Computed values

| crystal | symmetry | functional | result |
|---|---|---|---|
| cesium tin telluride (CsSnTe2) | I4/mcm, tetragonal | r2SCAN+rVV10 | cell volume V (Z = 4) 626.2 Å³ |
| PdCo2Si6 | P-3m1 | rev-vdW-DF2 | cell volume V 124.2 Å³; number of formula units Z 1 |
| MgO | Fm-3m | rev-vdW-DF2 | cell volume V (Z = 4) 76.03 Å³ |
| Zn3Cd2S3Se2 | Cm, monoclinic | Stillinger-Weber (force field) | cell volume V 459.8 Å³; number of formula units Z 2 |
| InAlBi2 | P-4m2 | LDA | cell volume V 269.0 Å³; number of formula units Z 2; volume per atom 33.62 Å³ |
| NaScB14 | Imma | r²SCAN | cell volume V (64 atoms) 524.8 Å³ |
| scandium chromium oxide (Sc3CrO6) | R-3, rhombohedral | r²SCAN | cell volume V (hexagonal axes) 680.4 Å³; number of formula units Z 6 |
| Mg5Pd2 intermetallic | P63/mmc, hexagonal | r²SCAN | cell volume V (Z = 4) 528.6 Å³ |